Computed values

HSE06+SOC predicts that hole transport in chalcopyrite AgAlSe2 (space group I-42d, No. 122) has a maximum power factor divided by relaxation time at room temperature with a Seebeck coefficient magnitude of at least 100 μV/K of 17 ×10¹⁰ W/(m K² s). HSE06+SOC predicts that electrons in HgSbAs (space group R3m) has a largest ratio of power factor to scattering time at room temperature of 9.1 ×10¹⁰ W/(m K² s), a largest ratio of power factor to scattering time at 600 K of 30 ×10¹⁰ W/(m K² s) and a largest ratio of power factor to scattering time at 900 K of 54 ×10¹⁰ W/(m K² s). HSE06+SOC predicts that electrons in Bi6HfO8(PO4)2 (space group C2) has a largest ratio of power factor to scattering time at room temperature of 6.1 ×10¹⁰ W/(m K² s), a largest ratio of power factor to scattering time at 600 K of 13 ×10¹⁰ W/(m K² s) and a largest ratio of power factor to scattering time at 900 K of 17 ×10¹⁰ W/(m K² s). r2SCAN+SOC gives n-type carriers in Cs2AgNbS4 (space group Fddd, No. 70) a largest ratio of power factor to scattering time at room temperature of 8.8 ×10¹⁰ W/(m K² s), a largest ratio of power factor to scattering time at 600 K of 13 ×10¹⁰ W/(m K² s) and a largest ratio of power factor to scattering time at 900 K of 14 ×10¹⁰ W/(m K² s). HSE06+SOC gives hole transport in Cu2GaAlTe4 (space group I-42m, No. 121) a largest ratio of power factor to scattering time at room temperature of 5.2 ×10¹⁰ W/(m K² s), a largest ratio of power factor to scattering time at 600 K of 18 ×10¹⁰ W/(m K² s) and a largest ratio of power factor to scattering time at 900 K of 39 ×10¹⁰ W/(m K² s). HSE06+SOC predicts that n-type carriers in GeO2 (space group C2, No. 5) has a largest ratio of power factor to scattering time at room temperature of 2.9 ×10¹⁰ W/(m K² s), a largest ratio of power factor to scattering time at 600 K of 8.0 ×10¹⁰ W/(m K² s) and a largest ratio of power factor to scattering time at 900 K of 14 ×10¹⁰ W/(m K² s). r2SCAN+SOC predicts that n-type carriers in GeP2S6 (space group R3, No. 146) (remark: The undoped crystal's own electrons and holes change the coefficient by 10 μV/K or more up to 10¹⁸ per cm³ at 900 K, and the second set's often at heavier doping and lower temperature too. Those values hang on the gap, and on giving electrons and holes the same relaxation time. r2SCAN usually makes a gap too narrow. HSE06 gives these bands a gap of 1.79 eV) has a largest ratio of power factor to scattering time at room temperature of 16 ×10¹⁰ W/(m K² s), a largest ratio of power factor to scattering time at 600 K of 28 ×10¹⁰ W/(m K² s) and a largest ratio of power factor to scattering time at 900 K of 31 ×10¹⁰ W/(m K² s). HSE06+SOC predicts that n-type carriers in Sb2AsS2 (space group C2/m, No. 12) has a maximum power factor divided by relaxation time at room temperature with a Seebeck coefficient magnitude of at least 100 μV/K of 5.1 ×10¹⁰ W/(m K² s) and a maximum power factor divided by relaxation time at 600 K with a Seebeck coefficient magnitude of at least 100 μV/K of 19 ×10¹⁰ W/(m K² s). r2SCAN+SOC predicts that n-type carriers in SnTeSe4 (space group P2/m, No. 10) (remark: The undoped crystal's own electrons and holes change the coefficient by 10 μV/K or more up to 10¹⁹ per cm³ at 300 K, up to 10²⁰ at 600 K and up to 10²⁰ at 900 K, and the second set's often at heavier doping and lower temperature too. Those values, of which some even have their sign reversed, hang on the overlap, and on giving electrons and holes the same relaxation time. r2SCAN can close a real gap. HSE06 gives these bands a gap of 0.22 eV) has a largest ratio of power factor to scattering time at room temperature of 2.6 ×10¹⁰ W/(m K² s), a largest ratio of power factor to scattering time at 600 K of 9.8 ×10¹⁰ W/(m K² s) and a largest ratio of power factor to scattering time at 900 K of 20 ×10¹⁰ W/(m K² s). r2SCAN+SOC predicts that electrons in Ca2GeO4 (space group Pnma) has a largest ratio of power factor to scattering time at room temperature of 2.8 ×10¹⁰ W/(m K² s), a largest ratio of power factor to scattering time at 600 K of 7.8 ×10¹⁰ W/(m K² s) and a largest ratio of power factor to scattering time at 900 K of 14 ×10¹⁰ W/(m K² s). r2SCAN+SOC predicts that hole transport in LiInRh4O8 (space group F-43m, No. 216) (remark: The undoped crystal's own electrons and holes change the coefficient by 10 μV/K or more up to 10¹⁸ per cm³ at 600 K and up to 10²⁰ at 900 K, and the second set's often at heavier doping and lower temperature too. Those values, of which some even have their sign reversed, hang on the gap, and on giving electrons and holes the same relaxation time. r2SCAN usually makes a gap too narrow. HSE06 gives these bands a gap of 2.36 eV) has a largest ratio of power factor to scattering time at room temperature of 23 ×10¹⁰ W/(m K² s), a largest ratio of power factor to scattering time at 600 K of 29 ×10¹⁰ W/(m K² s) and a largest ratio of power factor to scattering time at 900 K of 27 ×10¹⁰ W/(m K² s). r2SCAN+SOC predicts that electrons in LiSi (space group I41/a) (remark: The undoped crystal's own electrons and holes change the coefficient by 10 μV/K or more up to 10¹⁹ per cm³ at 300 K, up to 10²⁰ at 600 K and up to 10²⁰ at 900 K, and the second set's often at heavier doping and lower temperature too. Those values hang on the gap, and on giving electrons and holes the same relaxation time. r2SCAN usually makes a gap too narrow. HSE06 gives these bands a gap of 0.23 eV) has a largest ratio of power factor to scattering time at room temperature of 16 ×10¹⁰ W/(m K² s), a largest ratio of power factor to scattering time at 600 K of 44 ×10¹⁰ W/(m K² s) and a largest ratio of power factor to scattering time at 900 K of 70 ×10¹⁰ W/(m K² s). r2SCAN+SOC predicts that n-type carriers in ZnIn2TeS3 (space group P1, No. 1) has a largest ratio of power factor to scattering time at room temperature of 1.7 ×10¹⁰ W/(m K² s), a largest ratio of power factor to scattering time at 600 K of 5.7 ×10¹⁰ W/(m K² s) and a largest ratio of power factor to scattering time at 900 K of 13 ×10¹⁰ W/(m K² s). r2SCAN+SOC predicts that electrons in Ag2Se (space group Pnma) (remark: The undoped crystal's own electrons and holes change the coefficient by 10 μV/K or more up to 10¹⁹ per cm³ at 300 K, up to 10²⁰ at 600 K and up to 10²⁰ at 900 K, and the second set's often at heavier doping and lower temperature too. Those values, of which some even have their sign reversed, hang on the gap, and on giving electrons and holes the same relaxation time. r2SCAN usually makes a gap too narrow. HSE06 gives these bands a gap of 0.28 eV) has a largest ratio of power factor to scattering time at room temperature of 3.9 ×10¹⁰ W/(m K² s), a largest ratio of power factor to scattering time at 600 K of 7.2 ×10¹⁰ W/(m K² s) and a largest ratio of power factor to scattering time at 900 K of 13 ×10¹⁰ W/(m K² s). r2SCAN+SOC predicts that electrons in C4H5ON2I (space group P-1) has a largest ratio of power factor to scattering time at room temperature of 16 ×10¹⁰ W/(m K² s), a largest ratio of power factor to scattering time at 600 K of 26 ×10¹⁰ W/(m K² s) and a largest ratio of power factor to scattering time at 900 K of 33 ×10¹⁰ W/(m K² s). HSE06+SOC gives hole transport in La2YScS6 (space group P2_1/c, No. 14) a largest ratio of power factor to scattering time at room temperature of 4.6 ×10¹⁰ W/(m K² s), a largest ratio of power factor to scattering time at 600 K of 14 ×10¹⁰ W/(m K² s) and a largest ratio of power factor to scattering time at 900 K of 22 ×10¹⁰ W/(m K² s). HSE06+SOC gives n-type carriers in Lu2CCl2 (space group R-3m, No. 166) a largest ratio of power factor to scattering time at room temperature of 25 ×10¹⁰ W/(m K² s), a largest ratio of power factor to scattering time at 600 K of 48 ×10¹⁰ W/(m K² s) and a largest ratio of power factor to scattering time at 900 K of 70 ×10¹⁰ W/(m K² s). r2SCAN+SOC predicts that hole transport in Sr6HfO8 (space group Fm-3m, No. 225) has a largest ratio of power factor to scattering time at room temperature of 33 ×10¹⁰ W/(m K² s), a largest ratio of power factor to scattering time at 600 K of 38 ×10¹⁰ W/(m K² s) and a largest ratio of power factor to scattering time at 900 K of 40 ×10¹⁰ W/(m K² s). r2SCAN+SOC predicts that hole transport in Sr7Zr(BO3)6 (space group R-3, No. 148) (remark: The holes are so heavy that they may hop rather than move in bands, which the calculation assumes) has a largest ratio of power factor to scattering time at room temperature of 7.3 ×10¹⁰ W/(m K² s), a largest ratio of power factor to scattering time at 600 K of 7.9 ×10¹⁰ W/(m K² s) and a largest ratio of power factor to scattering time at 900 K of 7.7 ×10¹⁰ W/(m K² s). HSE06+SOC predicts that hole transport in Y2ZnPtO6 (space group P2_1/c, No. 14) has a largest ratio of power factor to scattering time at room temperature of 8.5 ×10¹⁰ W/(m K² s), a largest ratio of power factor to scattering time at 600 K of 14 ×10¹⁰ W/(m K² s) and a largest ratio of power factor to scattering time at 900 K of 15 ×10¹⁰ W/(m K² s). HSE06+SOC gives holes in chalcopyrite MgSiP2 (space group I-42d) a largest ratio of power factor to scattering time at room temperature of 29 ×10¹⁰ W/(m K² s), a largest ratio of power factor to scattering time at 600 K of 55 ×10¹⁰ W/(m K² s) and a largest ratio of power factor to scattering time at 900 K of 67 ×10¹⁰ W/(m K² s). HSE06+SOC predicts that hole transport in BiInSeS2 (space group P2_1/m, No. 11) has a largest ratio of power factor to scattering time at room temperature of 29 ×10¹⁰ W/(m K² s), a largest ratio of power factor to scattering time at 600 K of 46 ×10¹⁰ W/(m K² s) and a largest ratio of power factor to scattering time at 900 K of 60 ×10¹⁰ W/(m K² s). r2SCAN+SOC gives holes in Ag2CdGeTe2Se2 (space group C2) (remark: The undoped crystal's own electrons and holes change the coefficient by 10 μV/K or more up to 10¹⁹ per cm³ at 600 K and up to 10²⁰ at 900 K, and the second set's often at heavier doping and lower temperature too. Those values, of which some even have their sign reversed, hang on the gap, and on giving electrons and holes the same relaxation time. r2SCAN usually makes a gap too narrow. HSE06 gives these bands a gap of 0.67 eV) a largest ratio of power factor to scattering time at room temperature of 12 ×10¹⁰ W/(m K² s), a largest ratio of power factor to scattering time at 600 K of 32 ×10¹⁰ W/(m K² s) and a largest ratio of power factor to scattering time at 900 K of 50 ×10¹⁰ W/(m K² s). r2SCAN+SOC predicts that n-type carriers in Ag2CdSiTe3S (space group Cm, No. 8) (remark: The undoped crystal's own electrons and holes change the coefficient by 10 μV/K or more up to 10¹⁸ per cm³ at 900 K, and the second set's often at heavier doping and lower temperature too. Those values hang on the gap, and on giving electrons and holes the same relaxation time. r2SCAN usually makes a gap too narrow. HSE06 gives these bands a gap of 1.13 eV) has a maximum power factor divided by relaxation time at room temperature with a Seebeck coefficient magnitude of at least 100 μV/K of 1.4 ×10¹⁰ W/(m K² s), a maximum power factor divided by relaxation time at 600 K with a Seebeck coefficient magnitude of at least 100 μV/K of 8.3 ×10¹⁰ W/(m K² s) and a maximum power factor divided by relaxation time at 900 K with a Seebeck coefficient magnitude of at least 100 μV/K of 25 ×10¹⁰ W/(m K² s). HSE06+SOC predicts that hole transport in PdAu2F6 (space group P-1, No. 2) (remark: The holes are so heavy that they may hop rather than move in bands, which the calculation assumes) has a largest ratio of power factor to scattering time at room temperature of 11 ×10¹⁰ W/(m K² s), a largest ratio of power factor to scattering time at 600 K of 11 ×10¹⁰ W/(m K² s) and a largest ratio of power factor to scattering time at 900 K of 9.5 ×10¹⁰ W/(m K² s). r2SCAN+SOC predicts that n-type carriers in cubic BaZrO3 has a largest ratio of power factor to scattering time at room temperature of 13 ×10¹⁰ W/(m K² s), a largest ratio of power factor to scattering time at 600 K of 42 ×10¹⁰ W/(m K² s) and a largest ratio of power factor to scattering time at 900 K of 80 ×10¹⁰ W/(m K² s). HSE06+SOC gives hole transport in SrCa4O5 (space group C2/m, No. 12) a largest ratio of power factor to scattering time at room temperature of 20 ×10¹⁰ W/(m K² s), a largest ratio of power factor to scattering time at 600 K of 50 ×10¹⁰ W/(m K² s) and a largest ratio of power factor to scattering time at 900 K of 70 ×10¹⁰ W/(m K² s). r2SCAN+SOC predicts that n-type carriers in BaCaGa4O8 (space group Imm2, No. 44) has a largest ratio of power factor to scattering time at room temperature of 2.5 ×10¹⁰ W/(m K² s), a largest ratio of power factor to scattering time at 600 K of 7.0 ×10¹⁰ W/(m K² s) and a largest ratio of power factor to scattering time at 900 K of 13 ×10¹⁰ W/(m K² s). HSE06+SOC gives electrons in SbSeI (space group Pnma) a largest ratio of power factor to scattering time at room temperature of 11 ×10¹⁰ W/(m K² s), a largest ratio of power factor to scattering time at 600 K of 21 ×10¹⁰ W/(m K² s) and a largest ratio of power factor to scattering time at 900 K of 28 ×10¹⁰ W/(m K² s). HSE06+SOC predicts that electrons in K2GeAs2 (space group Ibam) has a largest ratio of power factor to scattering time at room temperature of 11 ×10¹⁰ W/(m K² s), a largest ratio of power factor to scattering time at 600 K of 32 ×10¹⁰ W/(m K² s) and a largest ratio of power factor to scattering time at 900 K of 50 ×10¹⁰ W/(m K² s). r2SCAN+SOC gives n-type carriers in AgMg2GaTe4 (space group I-42m, No. 121) a largest ratio of power factor to scattering time at room temperature of 6.3 ×10¹⁰ W/(m K² s), a largest ratio of power factor to scattering time at 600 K of 18 ×10¹⁰ W/(m K² s) and a largest ratio of power factor to scattering time at 900 K of 29 ×10¹⁰ W/(m K² s). r2SCAN+SOC gives hole transport in stannite-type Cu2HgGeS4 (remark: The undoped crystal's own electrons and holes change the coefficient by 10 μV/K or more up to 10¹⁹ per cm³ at 600 K and up to 10²⁰ at 900 K, and the second set's often at heavier doping and lower temperature too. Those values, of which some even have their sign reversed, hang on the gap, and on giving electrons and holes the same relaxation time. r2SCAN usually makes a gap too narrow. HSE06 gives these bands a gap of 1.09 eV) a largest ratio of power factor to scattering time at room temperature of 16 ×10¹⁰ W/(m K² s), a largest ratio of power factor to scattering time at 600 K of 45 ×10¹⁰ W/(m K² s) and a largest ratio of power factor to scattering time at 900 K of 72 ×10¹⁰ W/(m K² s).